First-principles data

ZrNbB$_{2}$ (zirconium niobium boride) [No. 38] by r²SCAN -> Zr 4d PDOS per atom integrated over occupied states 2.9, centre of gravity of the occupied Zr 4d states with respect to the Fermi energy -2.21 eV, Nb 4d PDOS per atom integrated over occupied states 4.1, centre of gravity of the occupied Nb 4d states with respect to the Fermi energy -2.22 eV, B 2p PDOS per atom integrated over occupied states 2.5, centre of gravity of the occupied B 2p states with respect to the Fermi energy -3.45 eV
orthorhombic cesium lead bromide by r2SCAN+rVV10 -> splitting of the top two valence bands 0.52 eV
Sn substituting for Al, Ga or In at the In$_{0.5}$Al$_{0.5}$As/In$_{0.5}$Ga$_{0.5}$As(001) interface, areal density 1.44 × 10¹⁴ cm⁻² by r²SCAN -> substitutional impurity energy on the indium site in the bulk region of In$_{0.5}$Ga$_{0.5}$As, referenced to the principal interface site -0.02 eV, substitutional impurity energy on the gallium site in the bulk region of In$_{0.5}$Ga$_{0.5}$As, referenced to the principal interface site -0.05 eV, energy with respect to the principal interfacial site when replacing In in the eighth atomic plane of In$_{0.5}$Ga$_{0.5}$As -0.02 eV, energy to move the impurity from the main interface site to the Ga site in the fourth atomic layer of In$_{0.5}$Ga$_{0.5}$As 0.00 eV, energy difference ΔE (Ga site in the 2nd In$_{0.5}$Ga$_{0.5}$As atomic plane minus main interfacial site) 0.02 eV, energy with respect to the main interfacial site when replacing indium in the first atomic layer of In$_{0.5}$Al$_{0.5}$As 0.07 eV
P4/nmm BaHI(001) on P63/mmc BaNiO3(11-20) by r2SCAN+rVV10 with HSE06 band edges -> valence band discontinuity ΔE$_{v}$ (positive if higher in BaHI) 2.32 eV, conduction band discontinuity ΔE$_{c}$ (positive if higher in BaHI) 2.62 eV